DFT results

| crystal | space group | system | theory | result |
|---|---|---|---|---|
| Sc2S0.35Se2.65 | No. 70 | chemically disordered alloy | r2SCAN meta-GGA | mixing energy 2.9 meV/atom; interaction parameter 0.046 eV per shared site; density 4.31 g/cm³; volume above Vegard's law 0.0 % |
| La3Mg3Pd2In | No. 189 | - | r2SCAN meta-GGA | field gradient Vzz (In) -5.57 ×10²¹ V/m²; field gradient's asymmetry (In) 0.00; quadrupole coupling size (In) 104 MHz; highest NQR line (In) 17.3 MHz |
| orthorhombic tin(II) selenide | No. 62 | - | r2SCAN meta-GGA | band edge's slope at 300 K (valence edge at a fixed lattice) 0.11 meV/K; band edge's zero point shift (valence edge at a fixed lattice) 16 meV; band edge's shift at 300 K (valence edge at a fixed lattice) 41 meV |
| NaLiSn2Se4 | No. 42 | - | r2SCAN+rVV10 | formation energy -0.77 eV per atom |
| CsAgTcF6 | No. 163 | - | r2SCAN meta-GGA | energy above hull 24 meV/atom; cohesive energy 4.06 eV/atom; density 3.91 g/cm³ |
| La6TcO12 (21-31) | No. 148 | - | r2SCAN meta-GGA | surface ionization energy 4.23 eV |
| BiNiO4 | I41md | - | r2SCAN+U | bulk over shear modulus 2.57; longitudinal sound speed 5.33 km/s; transverse sound speed 2.69 km/s; mean sound speed 3.02 km/s; Debye temperature 396 K; minimum lattice thermal conductivity 1.2 W/(m K) |
| La3Pt4Zn4 | No. 71 | - | r2SCAN meta-GGA | mean linear thermal expansion at 300 K 13.0 ppm/K; mean linear thermal expansion from 300 to 1000 K 13.3 ppm/K; fully quasi harmonic thermal expansion at 300 K 14.2 ppm/K; mean Gruneisen parameter at 300 K 1.94; thermal pressure at 300 K 3.9 MPa/K; zero point swelling 0.32 % of volume |